1. CsMnP [P4/nmm]: r²SCAN+rVV10 mn* parallel to the (001) plane 0.50 m₀, electron effective mass me* along the c direction 1.2 m₀
2. FrEuMo2O8 [P-3m1]: r²SCAN+U mn* parallel to the (001) plane 6.7 m₀
3. GeSeCl2 [Pnna, orthorhombic]: r²SCAN+rVV10 effective electron mass in the b direction 0.64 m₀, electron effective mass along a 0.72 m₀, electron effective mass me* along the c direction 1.6 m₀
4. Rb2CrCl5·H2O [Pnma, orthorhombic]: r²SCAN+U effective electron mass in the b direction 2.6 m₀, electron effective mass along a 16 m₀, electron effective mass me* along the c direction 24 m₀
5. AgMo3O6(PO4)2 [P2_1/m, monoclinic]: r²SCAN+U effective electron mass in the b direction 2.0 m₀, conduction-band effective mass at 2° from the a axis 16 m₀
6. AgVF5 [C2/c, monoclinic]: r²SCAN+U effective electron mass in the b direction 7.8 m₀, electron effective mass me* along the c direction 13 m₀
7. CsSH [I4/m, tetragonal]: r²SCAN+rVV10 mn* parallel to the (001) plane 0.47 m₀, electron effective mass me* along the c direction 1.6 m₀
8. K3Tm2SbTe6 [C2/m, monoclinic]: r²SCAN+rVV10 electron effective mass along a direction 11° from the reciprocal axis c* 1.1 m₀, conduction-band effective mass at 11° from the a axis 1.8 m₀, effective electron mass in the b direction 3.2 m₀
9. Rb3HCl2 [P-3m1, trigonal]: r²SCAN+rVV10 mn* parallel to the (001) plane 0.50 m₀, electron effective mass me* along the c direction 0.46 m₀
10. LiSr3BiO6 [C2/c, monoclinic]: r2SCAN effective electron mass in the b direction 0.52 m₀, electron effective mass along a direction 2° from [001] 0.55 m₀, effective mass of electrons at an angle of 2° to the normal of the (100) plane 0.57 m₀
11. Tm2MoO6 [C2/c]: r2SCAN electron effective mass along a direction 4° from [001] 3.9 m₀, effective mass of electrons at an angle of 4° to the normal of the (100) plane 30 m₀, effective electron mass in the b direction 50 m₀
12. Cs2Sm2ZrS6 [C2/m]: r²SCAN+rVV10 effective electron mass in the b direction 0.41 m₀, electron m* at 19° relative to [101] 0.84 m₀, electron m* at 7° relative to [10−1] 1.9 m₀
13. C20H40CoN4O12 [P-1, triclinic]: r²SCAN+rVV10 electron effective mass along a direction 2° from [001] 6.8 m₀